[PBEsol on HSE06 bands with spin–orbit coupling] AlZn₂PN₄ (space group I-4): electron mobility at 300 K (mean over directions) = 301.9 cm²/(V s), electron mobility at 300 K (in the basal plane) = 324.3 cm²/(V s), electron mobility at 300 K (along c) = 257.3 cm²/(V s)